| Formula | Space group | Method | Result |
|---|---|---|---|
| Pr2Sm3NpN6 | #12 | r²SCAN | magnitude of the Np spin magnetic moment with spin-orbit coupling, excluding 4f moments 2.53 μ_B |
| TlHoCoCl6 | P312 | r2SCAN+U+rVV10 | magnitude of the Co spin magnetic moment with spin-orbit coupling, excluding 4f moments 2.70 μ_B |